| Compound | Symmetry | System | Functional | Remark | Result | lab value |
|---|---|---|---|---|---|---|
| RbTlI2O6 | Pm | - | MS0 | - | hole mass (harmonic mean over directions) 0.799 m_e | - |
| cubic Gd2Sn2O7 (110) deposited on orthorhombic Sc2S3 (001) | - | - | r2SCAN+rVV10 | - | work of separation 0.899 J/m²; shortest distance across 2.04 Å; interface dipole -0.941 eV | - |
| TaCo2Ga on AlN(0001) | - | - | DFT (r2SCAN) | - | interface energy 2.80 J/m² | - |
| Cu2CdSiSe4 | No. 121 | valence-band holes | HSE06 with spin–orbit coupling | - | highest power factor over relaxation time (with a coefficient of at least 100 microvolt per K, 300 K) 10 ×10¹⁰ W/(m K² s) | - |
| EuNb6Cl18 | No. 148 | - | r2SCAN+rVV10 | - | magnetisation 0.007 T; spin polarisation at Fermi level 39 % | - |
| ErCoZn | No. 74 | - | hybrid DFT (HSE06) | - | calculated band gap 0.0 eV | - |
| CrPSe3 | No. 62 | - | r2SCAN+rVV10 | - | electron density of states mass 0.70 m_e; effective density of conduction states at 300 K 1.5e+19 per cm³; distance to the next conduction band of its spin 0.00 eV; distance to the conduction bottom of the other spin 0.04 eV; hole mass 0.96 m_e; hole density of states mass 0.89 m_e | - |
| YCu3O4 | No. 223 | - | r2SCAN+U | - | permittivity at 633 nm (ε1) 3.8; permittivity at 633 nm (ε2) 0.11 | - |
| K7LiPb8O12 | No. 146 | (11-20) facet | DFT (r2SCAN) | - | surface energy 0.4 J/m2 | - |
| amorphous Al44Ta39Hf17 oxide | - | - | DFT (r2SCAN) | a learned potential made the glass | static dielectric constant 13.7 | - |
| LiGaWTeO8 | No. 3 | - | DFT (r2SCAN) | - | net moment 0.0 μB/atom | - |
| BiCuS | No. 1 | - | DFT (r2SCAN) | - | vibrational free energy (50 K) 24 meV/atom; vibrational free energy (100 K) 16 meV/atom; vibrational free energy (200 K) -12 meV/atom; vibrational free energy (298 K) -51 meV/atom; vibrational free energy (600 K) -214 meV/atom; vibrational free energy (1000 K) -490 meV/atom | - |
| rutile TiO2 | P42/mnm | Nb on Ti's site next to a vacancy of Ti | hybrid DFT (HSE06) | sensitive to the host's soft mode; the host may rearrange around Nb_Ti–v_Ti(+1) | net spin moment (charge +1) 2 μB | - |
| Ho2CN2O2 | P-3m1 | at 5 GPa | DFT (r2SCAN) | - | volume 13 Å³/atom | - |
| CaPtAu2 | No. 123 | - | DFT (r2SCAN) | - | states at Fermi level with spin-orbit coupling 0.16 per eV per atom | - |
| Zr2Cr4Fe3C3 | No. 15 | - | DFT (r2SCAN) | - | magnetisation 0.84 T; spin polarisation at Fermi level 26 % | - |
| NaLiF2 | No. 166 | - | DFT (r2SCAN) | - | energy above hull 42 meV/atom; cohesive energy 4.12 eV/atom; density 2.82 g/cm³ | - |
| GaAlS3 | No. 9 | 300 K | DFT (r2SCAN) | - | lattice thermal conductivity 8.2 W/(m K); isotopically pure lattice thermal conductivity 8.2 W/(m K); lattice thermal conductivity in 100 nm grains 4.1 W/(m K); lattice thermal diffusivity 5.0 mm²/s; isochoric heat capacity 1.63 MJ/(m³ K); heat capacity weighted anharmonic linewidth percent of frequency 0.98 | - |
| L12 FePd3 | - | - | hybrid DFT (HSE06) | - | density of states within about 0.2 eV of the Fermi level 0.328 states/eV per atom; spin polarisation near the Fermi level -51.91 %; largest spin moment on one atom 3.851 μB | ordered moment 2.7 μB (Cu3Au type, for Fe) |
| Fr2NbIBr5 | No. 107 | - | r2SCAN+rVV10 | - | effective density of valence states at 300 K 3.3e+19 per cm³; distance to the next valence band of its spin 1.74 eV; distance to the valence top of the other spin 1.34 eV | - |
| double perovskite Ba2UZnO6 | - | - | hybrid DFT (HSE06) | - | calculated band gap 3.6 eV | - |
| KBa2SrTi2Ta2O12 | No. 194 | - | DFT (r2SCAN) | - | largest atomic moment 0.28 μB; magnetisation 0.00 T; lead of parallel spins over the best other order -7 meV per magnetic atom | - |
| Hf3PtS3Se5 | P3m1 | - | DFT (LDA) | doubtful: the gap is so narrow that the bands may be inverted | hole mass (harmonic mean over directions) 0.252 m_e | - |
| AgGaSe2O8 | No. 12 | same cell size and shape as AgAlSe2O8 | hybrid DFT (HSE06) | - | calculated smallest direct gap 3.414 eV | - |